Computed values

When VMo2N4 (Pnnm) is calculated with r2SCAN meta-GGA, the volumetric mass density is 6.93 g/cm3, the E_compound − E_competing phases is -9 meV atom⁻¹, the cohesive energy per atom is 5.78 eV per atom and the density of states at the Fermi level is 0.04 per eV per atom.

When NaYMgWO6 (P21) is calculated with r2SCAN meta-GGA, the volumetric mass density is 6.05 g/cm3, the E_compound − E_competing phases is -14 meV atom⁻¹ and the cohesive energy per atom is 6.11 eV per atom.

We ran r2SCAN meta-GGA on KNa2PO4 (P-421c) and found that its volumetric mass density is 2.70 g/cm3, its E_compound − E_competing phases is 38 meV atom⁻¹ and its cohesive energy per atom is 4.56 eV per atom.

We ran r2SCAN meta-GGA on PrAgSb2 (P4/nmm) and found that its volumetric mass density is 7.79 g/cm3 and its density of states at the Fermi level is 0.18 per eV per atom.

We ran r2SCAN meta-GGA on MoCu6 (P21/m) (treated as non-magnetic) and found that its volumetric mass density is 9.30 g/cm3, its cohesive energy per atom is 4.10 eV per atom and its density of states at the Fermi level is 0.35 per eV per atom.

We ran r2SCAN+rVV10 on PtWSe3 (P312) and found that its volumetric mass density is 9.91 g/cm3, its E_compound − E_competing phases is 40 meV atom⁻¹, its cohesive energy per atom is 5.01 eV per atom and its density of states at the Fermi level is 0.22 per eV per atom.

When BaZr12C9O6 (C2/m) is calculated with r2SCAN meta-GGA, the volumetric mass density is 5.82 g/cm3, the E_compound − E_competing phases is 49 meV atom⁻¹, the cohesive energy per atom is 7.44 eV per atom and the density of states at the Fermi level is 0.09 per eV per atom.

We ran r2SCAN meta-GGA on TaMn2Fe6 (R-3) and found that its volumetric mass density is 8.94 g/cm3, its cohesive energy per atom is 4.63 eV per atom and its density of states at the Fermi level is 0.63 per eV per atom.

When CaZrV2O8 (I-4) is calculated with r2SCAN meta-GGA, the volumetric mass density is 4.46 g/cm3, the E_compound − E_competing phases is 19 meV atom⁻¹ and the cohesive energy per atom is 6.37 eV per atom.

We ran r2SCAN+U on ZrV2O6 (I4/mmm) and found that its volumetric mass density is 4.11 g/cm3 and its E_compound − E_competing phases is 158 meV atom⁻¹.

When ordered Ba0.5Sr0.5Te (R-3m) is calculated with r2SCAN meta-GGA, the volumetric mass density is 4.882 g/cm3, the mean nearest-neighbor separation is 3.415 Å, the a-axis lattice constant is 4.868 Å, the unit-cell parameter c is 23.87 Å and the smallest separation between any strontium atom and another atom is 3.386 Å.

When a-Co0.63Cr0.2Zr0.17 is calculated with r2SCAN meta-GGA (remark: a learned potential made the glass), the gravimetric density is 7.910 g/cm3 and the energy of formation ΔE_f is 0.113 eV per atom.

We ran r2SCAN meta-GGA on TiTa2O6 (P42/mnm) and found that its volumetric mass density is 8.06 g/cm3, its E_compound − E_competing phases is 24 meV atom⁻¹ and its cohesive energy per atom is 7.23 eV per atom.

When WC-type tantalum arsenide is calculated with GGA-PBEsol, the volumetric mass density is 12.50 g/cm3, the E_compound − E_competing phases is -58 meV atom⁻¹ and the density of states at the Fermi level is 0.14 per eV per atom.

We ran r2SCAN meta-GGA on Bi2(CO3)3 (I213) and found that its volumetric mass density is 4.75 g/cm3.

When a-Cu–Zr (75 at.% Cu and 25 at.% Zr) is calculated with r2SCAN meta-GGA (remark: a learned potential made the glass; some cells are partly ordered), the specific mass is 8.11 g/cm3.

We ran r2SCAN meta-GGA on Sc2Ti2N3 (C2/m) and found that its volumetric mass density is 4.54 g/cm3, its E_compound − E_competing phases is 94 meV atom⁻¹, its cohesive energy per atom is 6.32 eV per atom and its density of states at the Fermi level is 0.42 per eV per atom.

We ran r2SCAN meta-GGA on Ca2Pt3AlGe4 (P-4m2) and found that its volumetric mass density is 8.69 g/cm3.

We ran r2SCAN meta-GGA on FePd5N (Cmmm) and found that its volumetric mass density is 10.48 g/cm3, its cohesive energy per atom is 4.23 eV per atom and its density of states at the Fermi level is 0.672 per eV per atom.

We ran r2SCAN+rVV10 on melt-quenched amorphous Sn0.62Al0.38O1.81 (remark: a learned potential made the glass) and found that its specific mass is 5.62 g/cm3.

When phosphorus (C2/m) is calculated with r2SCAN+rVV10, the volumetric mass density is 1.99 g/cm3, the E_compound − E_competing phases is 171 meV atom⁻¹ and the cohesive energy per atom is 3.38 eV per atom. As measured, P (white, I-43m) has a cohesive energy of 75.18 kcal/mol (atomisation enthalpy at 298 K). As measured, P (yellow (white) phosphorus, I-43m) has a density of 1.82 g/cm³ (293 K).

When amorphous Si61Al30Zr9 oxynitride with 51% N is calculated with r2SCAN+rVV10 (remark: a learned potential made the glass), the gravimetric density is 3.216 g/cm3, the Young's modulus of elasticity is 173.515 GPa, the ⟨CN_cation⟩ is 4.275, the average nearest-neighbor bond length is 1.798 Å and the energy of formation ΔE_f is -2.069 eV per atom.

We ran r2SCAN+rVV10 on melt-quenched amorphous Sn0.45Al0.28In0.27O1.725 (remark: a learned potential made the glass) and found that its gravimetric density is 5.904 g/cm3, its Young's modulus of elasticity is 129.533 GPa, its ⟨CN_cation⟩ is 5.514, its average nearest-neighbor bond length is 2.031 Å and its energy of formation ΔE_f is -2.126 eV per atom.

We ran r2SCAN meta-GGA on Cr2Ga3Si (P4/mmm) and found that its volumetric mass density is 6.17 g/cm3, its E_compound − E_competing phases is 111 meV atom⁻¹, its cohesive energy per atom is 3.40 eV per atom and its density of states at the Fermi level is 0.39 per eV per atom.